formula; space group; system; functional; remark; result
CrKP₂S₅Se₂; C2; -; r²SCAN+rVV10; -; spacing between the uppermost valence band and the next one of like spin 0.07 eV
CsHgLiTe₂; I4̄m2; Hg antisite on the Cs site (HgCs), in the growth limit that most favours this defect; r²SCAN+rVV10 with HSE06 band edges; further charges may be stable; ΔHf (EF = E_VBM + Eg/2) 0.59 eV
AgAuIn₄; P6̄m2; (1+1) SL; DFT-PBEsol; -; volume per atom 22 A^3/atom
Hf2NiP2; P63/mmc; -; DFT (r2SCAN); -; "optical reflectivity R at 450 nm 52 %; optical reflectivity R at 550 nm 53 %; optical reflectivity R at 633 nm 51 %; optical reflectivity R at 650 nm 52 %"
SnSi7; I-42m; on the lattice of GeSi7; M11; -; calculated lowest direct bandgap 5.005 eV
BaPd₁₂Si₆; R3̄m; -; DFT (r2SCAN); -; "unscreened intraband plasma energy 3.14 eV; minimum Drude plasma frequency over polarization directions 2.92 eV; energy of the lowest-lying plasmon 16.10 eV; solar absorptivity of the opaque material 45 %; luminous transmittance of a 10 nm thick film 29 %; spectral width of the hyperbolic regime 0.00 eV"
Ag₆O₈SSn; I4₁/amd; biaxial ε∥ = +1%, (110) plane; MACE-MPA-0 (machine-learned potential); -; "strain-induced change in total energy 0.720 meV per atom; half-trace of the in-plane stress tensor (compression negative) 0.741 GPa"
C₁₂H₁₉O₄P; P2₁; -; r²SCAN+rVV10; -; valence-band separation Ev1 − Ev2 0.00 eV
antiperovskite CuNNi₃; -; -; DFT (r2SCAN); -; "PDOS(EF) of nickel 3d orbitals per eV per atom of Ni 0.83; PDOS(EF) of copper 3d orbitals per eV per atom of Cu 0.075; PDOS(EF) of nitrogen 2p orbitals per eV per atom of N 0.42"
MgP₂Sn; I4̄2d; P vacancy (VP); r²SCAN with HSE06 band edges; -; "zero-phonon line for hole capture in charge state -1 1.22 eV; relaxation energy for hole capture in charge state -1 0.26 eV; average phonon energy for hole capture in charge state -1 21 meV; lower bound to the Huang-Rhys S factor for hole capture at a centre in charge state -1 12.9; classical activation barrier to radiationless hole capture at a centre of charge -1 0.86 eV; PL peak position for radiative hole capture by the -1 charge state 0.96 eV"
CdTe₄Zn₃; I4̄2m; -; hybrid DFT (HSE06); -; calculated VBM–CBM gap 2.0 eV
Eu₂F₈Rb; C2/m; -; DFT (r2SCAN); -; "nearest-neighbour Eu–F distance 2.23 Å; nearest-neighbour Rb–F distance 2.87 Å"
tin monoxide; Pmn2₁; free carriers (electrons); HSE06 + SOC; -; "Seebeck coefficient at 300 K and a carrier concentration of 1e+18 cm⁻³ -381 uV/K; Seebeck coefficient at 300 K and a carrier concentration of 1e+19 cm⁻³ -194 uV/K; Seebeck coefficient at 300 K and a carrier concentration of 1e+20 cm⁻³ -76 uV/K; Seebeck coefficient at 300 K and a carrier concentration of 1e+21 cm⁻³ -39 uV/K"
CuO₅Zr₂; Cc; -; DFT (r2SCAN); -; "maximum atomic magnetic moment μ_max 0.60 Bohr magnetons; μ0M 0.00 T; energy by which FM order is favored over the best competing order -60 meV per magnetic atom"
Ag₂BaS₃SeSi; P1; -; DFT (r2SCAN); signs depend on the cell's orientation; "optical-phonon contribution to the Pockels tensor element r43 2.86 pm/V; optical-phonon contribution to the Pockels tensor element r53 2.86 pm/V; optical-phonon contribution to the Pockels tensor element r11 -1.31 pm/V; optical-phonon contribution to the Pockels tensor element r22 -1.08 pm/V; optical-phonon contribution to the Pockels tensor element r62 1.42 pm/V; optical-phonon contribution to the Pockels tensor element r32 0.83 pm/V"
a-Co₅₃Fe₂₇Zr₁₄Si₆; -; -; DFT (r2SCAN); "a learned potential made the glass; some cells are partly ordered"; density 7.90 g/cc
C₆Si₅Ti; P3m1; -; hybrid DFT (HSE06); -; calculated VBM–CBM gap 1.7 eV
AlGaRb₂S₄; Fddd; -; r²SCAN+rVV10; -; "mean Bader effective charge QB of Rb 0.85 e; mean Bader effective charge QB of Ga 1.29 e; mean Bader effective charge QB of Al 2.35 e; mean Bader effective charge QB of S -1.33 e"
C₈H₁₈MnN₁₆O₆; P1̄; -; r²SCAN+rVV10; -; "mean Bader effective charge QB of Mn 1.59 e; mean Bader effective charge QB of C 0.51 e; mean Bader effective charge QB of O -1.28 e; mean Bader effective charge QB of N -0.46 e; mean Bader effective charge QB of H 0.51 e"
Ca₂CuGa₄Ni₃; P4̄m2; -; DFT (r2SCAN); -; "plasma energy 4.90 eV; square root of the mean-square Fermi velocity 5.47 ×10⁵ m/s; ρ0 × λ 11.8 ×10⁻¹⁶ Ω m²; smallest principal plasma frequency 3.88 eV; largest principal plasma frequency 5.34 eV; ρ0λ along the best axis 9.81 ×10⁻¹⁶ Ω m²"
hexagonal WN (0001) on a rhombohedral MoS₂ (0001) substrate, lattice match 2; -; -; r²SCAN+rVV10; this method failed a lab check: work of separation; work of separation W_sep 1.69 J/m^2
BaCaO₇V₂; Pnma; for T = 300 K; DFT (r2SCAN); -; "phonon frequency below which 50% of the heat is carried 65 cm-1; phonon frequency below which 90% of the heat is carried 607 cm-1"
hydrogen; Pa3̄; under 3 GPa pressure; r²SCAN+D3(BJ); doubtful: two programs disagree under rVV10; softest optical mode frequency at q = 0 (negative if unstable) 148.8 cm-1
AgInGa4Te8; C2; -; r²SCAN+rVV10 and r²SCAN; -; elastic stiffness constant C46 0.2 GPa